W2CrAl (Immm) was studied in r2SCAN meta-GGA, where its nearest-neighbour W–Cr distance equals 2.61 Å and its nearest-neighbour Cr–Al distance equals 2.67 Å.
The N_i–N_i center in 4H-SiC was studied in r2SCAN meta-GGA (remark: the host may rearrange around N_i–N_i(+2); N_i can rearrange into a lower defect), where its E_bind (N_i⁺¹ + N_i⁺¹ → (N_i-N_i)⁺², isolated defects minus complex) equals 3.47 eV.
Within SevenNet-l3i5 (machine-learned potential), SiSe2 (P6322) is found to have a wavenumber of the lowest-lying optical phonon at the Brillouin zone centre (negative if imaginary) of -79.32 cm^-1.
Conduction electrons in Ag6Mo2O7ClF3 (P3m1) was studied in r²SCAN with spin–orbit coupling, where its largest ratio of power factor to scattering time at 300 K equals 3.7 ×10¹⁰ W/(m K² s), its largest ratio of power factor to scattering time at 600 K equals 8.8 ×10¹⁰ W/(m K² s) and its largest ratio of power factor to scattering time at 900 K equals 12 ×10¹⁰ W/(m K² s).
Mn2HgSn (P4/mmm) was studied in r²SCAN+rVV10, where its maximum local magnetic moment equals 4.07 μB, its magnetisation μ0M equals 0.00 T, its absolute DOS spin polarization at EF equals 0.00 % and its energy gain of the FM state over the most stable alternative spin configuration equals -80.1 meV per magnetic atom.
Ta12O29 (C2/m) was studied in r2SCAN meta-GGA, where its Ta 5d partial density of states at the Fermi level per eV per Ta atom equals 0.68 and its O 2p partial density of states at the Fermi level per eV per O atom equals 0.019.
Within r2SCAN meta-GGA, Cu2Si (Cmcm) is found to have a single-crystal elastic constant C11 of 297 GPa, a single-crystal elastic constant C12 of 108 GPa, a single-crystal elastic constant C13 of 105 GPa, a single-crystal elastic constant C22 of 288 GPa, a single-crystal elastic constant C23 of 102 GPa and a single-crystal elastic constant C33 of 189 GPa.
BaSr4N2Te2 (C2/m) was studied in r2SCAN meta-GGA (remark: doubtful), where its average ε∞ equals 5.742 and its static refractive index n(0) averaged over directions equals 2.396.
VNi (P21/m) (+1.6% uniaxial strain along [010], other dimensions held) was studied in HSE12s, where its wavenumber of the lowest-lying optical phonon at the Brillouin zone centre (negative if imaginary) equals 49.50 cm^-1.
Ba2FeF6 (Cmce) was studied in HSE06 hybrid DFT, where its maximum absolute local magnetic moment on Fe (atomic-sphere integration) equals 3.45 μB. Experiment gives Ba2FeF6 (I4/mmm) an ordered moment of 3.46 μB (for Fe, 4.2 K).
Within r²SCAN+rVV10, Ca2SiSe4 (Ama2) is found to have an average atomic basin volume of calcium from Bader analysis of 14.6 Å³, an average atomic basin volume of silicon from Bader analysis of 7.9 Å³ and an average atomic basin volume of selenium from Bader analysis of 35.5 Å³.
Within r2SCAN meta-GGA, Rh3Zn5 (Cmmm) is found to have a Rh 4d partial density of states at the Fermi level per eV per Rh atom of 0.38 and a Zn 3d partial density of states at the Fermi level per eV per Zn atom of 0.007.
RbLaSeS (R3m) was studied in r²SCAN+rVV10, where its 298 K rms displacement ⟨u_c²⟩^(1/2) of rubidium atoms equals 0.117 Å, its √⟨u_⊥c²⟩ of Rb at 298 K equals 0.138 Å, its 298 K rms displacement ⟨u_c²⟩^(1/2) of lanthanum atoms equals 0.107 Å, its √⟨u_⊥c²⟩ of La at 298 K equals 0.087 Å, its 298 K rms displacement ⟨u_c²⟩^(1/2) of selenium atoms equals 0.105 Å and its √⟨u_⊥c²⟩ of Se at 298 K equals 0.103 Å.
FeCuZn2 (P4/mmm) was studied in r2SCAN meta-GGA, where its net magnetization equals 0.00 Bohr magnetons per atom.
Within r²SCAN+rVV10, CuInAlTe4 (P2221) is found to have a net magnetization of 0.00 Bohr magnetons per atom.
Ti5Ru4Au (P4/mmm) was studied in r2SCAN meta-GGA, where its mean interband ε″ (800–2500 nm) equals 33.